According to r2SCAN+U, Fr4PuO5 (space group I4) has a cell volume V of 518.4 Å³ and a number of formula units Z of 2. According to PBEsol, L10 PdCu (space group P4/mmm) has a unit-cell volume of 26.01 Å³ and a number of formula units Z of 1. At the PET-OMat-S (machine-learned potential) level, CdS (space group P63/mmc) shows a unit-cell volume (Z = 2) of 84.72 Å³. At the PBEsol level, NiAu<sub>2</sub>Zn<sub>3</sub> (space group P4/mmm, No. 123) shows a cell volume V of 84.26 Å³ and a number of formula units Z of 1. According to PBEsol, Pt<sub>5</sub>Au (space group P-62m, No. 189) has a volume of the unit cell of 92.57 Å³ and a number of formula units Z of 1. At the PBEsol level, C<sub>3</sub>Si<sub>7</sub> (space group Cm, No. 8) shows a volume of the unit cell of 270.3 Å³, a number of atoms in the cell of 20 and a volume per atom of 13.51 Å³. According to r2SCAN, InAl2N3 (space group Imm2) has a volume of the conventional unit cell of 142.9 Å³, a number of formula units Z of 2 and a volume per atom of 11.91 Å³. According to PET-OMat-S (machine-learned potential), Al2S3 (space group R-3c) has a conventional cell volume (hexagonal axes) of 526.1 Å³, a number of atoms in the cell of 30 and a volume per atom of 17.54 Å³. At the PBE level, MgCuZn<sub>4</sub>O<sub>6</sub> (space group P3m1, No. 156) shows a cell volume of 147.2 Å³, a number of formula units Z of 1 and a volume per atom of 12.27 Å³. According to PBEsol, HgS (space group P42/mnm) has a conventional cell volume of 214.3 Å³ and a number of atoms in the cell of 8. At the r2SCAN level, B2 YAu shows a volume of the conventional unit cell of 46.06 Å³ and a number of formula units Z of 1. At the PBE+D3(BJ) level, SnMoSSe<sub>3</sub> (space group P3m1, No. 156) shows a cell volume V of 128.7 Å³ and a number of formula units Z of 1. According to r2SCAN, Ag<sub>3</sub>Si (space group Pmm2, No. 25) has a conventional cell volume of 67.04 Å³, a number of atoms in the cell of 4 and a volume per atom of 16.76 Å³. According to r2SCAN+rVV10, Ba2HfO4 (space group I4/mmm) has a cell volume V of 231.7 Å³ and a number of atoms in the cell of 14. At the HSE06 level, Cu<sub>3</sub>Ni (space group R-3m, No. 166) shows a unit cell volume (hexagonal axes) of 138.8 Å³, a number of formula units Z of 3 and a volume per atom of 11.57 Å³. At the HSE06 level, Mg<sub>2</sub>SeTe (space group R-3m, No. 166) shows a unit cell volume (hexagonal axes) of 277.2 Å³, a number of formula units Z of 3 and a volume per atom of 23.10 Å³. At the r2SCAN+rVV10 level, IrBrCl<sub>6</sub> (space group C2/c, No. 15) shows a cell volume V of 816.3 Å³, a number of formula units Z of 4 and a volume per atom of 25.51 Å³. At the r2SCAN level, Sr<sub>3</sub>Mg<sub>3</sub>CdLa (space group I4mm, No. 107) shows a volume of the unit cell (Z = 4) of 1103 Å³. At the PBEsol level, NiPd<sub>3</sub>SiGe<sub>3</sub> (space group Pm, No. 6) shows a volume of the conventional unit cell of 237.5 Å³ and a number of formula units Z of 2. At the PET-OMAD-S+D3(BJ) (machine-learned potential) level, SrBi2O4 (space group C2/m) shows a unit cell volume of 461.8 Å³, a number of atoms in the cell of 28 and a volume per atom of 16.49 Å³. At the r2SCAN level, AgCuSc<sub>2</sub>O<sub>4</sub> (space group P-6m2, No. 187) shows a cell volume V (Z = 1) of 106.0 Å³. According to r2SCAN, CsGeSeS<sub>2</sub> (space group P1, No. 1) has a conventional cell volume of 330.5 Å³ and a number of formula units Z of 2. According to B1WC, Al<sub>4</sub>SeS<sub>3</sub>Te<sub>2</sub> (space group Cm, No. 8) has a unit cell volume of 509.0 Å³ and a number of formula units Z of 2. At the r2SCAN+SOC level, V5W4 (space group P-3m1) shows a cell volume (9 atoms) of 128.8 Å³.